First-principles data

Compound; Space group; Case; Theory; Elastic Debye temperature [K]; experiment
MgRh2Al; P4/mmm; -; r²SCAN; 496.4; -
GeN₈PbSi₄; I-4, No. 82; -; GFN1-xTB (tight binding); 571.1; -
HfIn₂O₇Si; Cm, No. 8; -; r²SCAN; 388.9; -
MoV₃W₃; P-1, No. 2; -; PBEsol; 371.3; -
GaTi₅; Cmmm, No. 65; constrained to the Ti₅Sn lattice; PBEsol; 347.2; -
Ir₂Pt; P-3m1, No. 164; -; LDA; 380.9; -
BaSnTe2; P4/mmm; -; PBEsol; 174.1; -
trigonal barium silicide; -; at 0.5 gigapascals; PBEsol; 345.7; BaSi2 (Pnma) at ambient pressure: Debye temperature = 260 K
Al₂As₂BSb; Pm, No. 6; -; MACE-MPA-0 (machine-learned potential); 331.9; -
AlInK₂Sb₂; Cm, No. 8; -; PBEsol; 157.3; -
aluminum orthoarsenate; Cmcm, No. 63; -; PBEsol; 613.4; -
C₂PdU₂; I4/mmm, No. 139; -; PBEsol; 248.1; -
Cu2SnSTe2; Cmc21; -; MACE-MPA-0 (machine-learned potential); 172.4; -
Mo₃V₅; Pmm2, No. 25; -; PBEsol; 396.3; -
BrCsH₃K₃; Pmmm, No. 47; -; PET-MAD-S 1.6 (machine-learned potential); 183.1; -
CsLi2Bi; Pmmn; -; PET-MAD-S 1.6 (machine-learned potential); 155.6; -
CaLa3Cd4Si4; C2/m; -; MACE-MPA-0 (machine-learned potential); 281.4; -
TaCu3; P-6m2; -; HSE06; 267.1; -